Simulation summary

Formula, Space group, Method, Remark, Result
rhombohedral Fe₆Ga, "R-3m, rhombohedral", r²SCAN, -, total spin moment 15.22 μB per formula unit
HfTi2Cr2N5, R-3m, HSE06, not the ground state, magnetic moment 5.25 μB per formula unit
monoclinic titanium diantimonide, "C2/m, monoclinic", PBEsol, -, total spin moment 0.00 μB/formula unit
tetragonal platinum(II) sulfate, "P4₂/m, tetragonal", r²SCAN, -, magnetic moment per formula unit 0.00 μB
tetragonal ZrIr₂Fe, "P4/mmm, tetragonal", PBEsol, another spin order may be lower, net moment 1.75 μB/formula unit
trigonal TiAl₂NbCo₈, "P3m1, trigonal", PBE, another spin order may be lower, total magnetic moment 4.75 μB per formula unit
Cr2SnGe, I4/mmm, r²SCAN, -, magnetic moment 0.00 μB per formula unit
orthorhombic La₂MoN₃, "Immm, orthorhombic", r²SCAN, -, magnetic moment 0.00 μB per formula unit
monoclinic V₂SnPt₂Se₁₀, "Cm, monoclinic", HSE06+D3(BJ), another spin order may be lower, net magnetic moment 2.40 μB per formula unit
trigonal CrMnTe₂, "P-3m1, trigonal", PBEsol, -, net magnetic moment 7.05 μB per formula unit
rhombohedral ScCoF₆, "R-3, rhombohedral", BEEF-vdW, other calculations of this phase find no net moment, total spin moment 4.0 μB per formula unit
rhombohedral Pd₆Ga₂Al₅, "R-3m, rhombohedral", r²SCAN, -, net moment per formula unit 0.00 μB
cubic Sc₃PbB, "Pm-3m, cubic", r²SCAN+rVV10, -, total magnetic moment 0.00 μB/formula unit
Fe3Ni3C2, C2, r²SCAN, another spin order may be lower, magnetic moment 7.55 μB per formula unit
Ba2RuZnO6, Fm-3m, PBEsol, not the ground state, magnetic moment 1.98 μB per formula unit
tetragonal Y₂TiZnAs₂O₂, "P-4m2, tetragonal", r²SCAN, -, total magnetic moment per formula unit 0.00 μB
hexagonal Fe₃Pt₂, "P6₃/mmc, hexagonal", vdW-DF-C09, another spin order may be lower, magnetic moment per formula unit 9.90 μB
tetragonal Ba₂MnO₂Cl₂, "I4/mmm, tetragonal", rVV10, not the ground state, magnetic moment 4.61 μB/formula unit
orthorhombic Li₂CaAg, "Pnna, orthorhombic", r²SCAN, -, magnetic moment 0.00 μB/formula unit
orthorhombic Hf₃GeN, "Cmcm, orthorhombic", r²SCAN, -, total spin moment 0.00 μB/formula unit
monoclinic Gd₄PtSi₃, "Pm, monoclinic", r²SCAN, -, total spin moment per formula unit 30.12 μB
rhombohedral ZnInHfN₃, "R3m, rhombohedral", r²SCAN, -, net magnetic moment 0.00 μB per formula unit
orthorhombic RbKPdTe₂, "Pmmn, orthorhombic", r²SCAN+rVV10, -, total magnetic moment 0.00 μB per formula unit
tetragonal Fe₃Cd, "P4₂/mcm, tetragonal", r²SCAN, -, net magnetic moment per f.u. 8.15 μB